Computed values

[r²SCAN+rVV10] Y₂Rh₃Al (R3̄m, No. 166), (123̄2) surface: work function φ = 3.64 eV
[PBEsol] SrLaCu₂As₂ (P3̄m1, No. 164), (112̄0) surface, 8.3 Å film: work function φ = 3.10 eV
[r²SCAN+rVV10] Sc₅Sb₄S (I4/m, No. 87), (310) surface: work function φ = 4.00 eV
[r2SCAN] VAuGa (P4/nmm, No. 129), (100) surface, outermost layer VAuGa, subsurface VAuGa: work function φ = 4.02 eV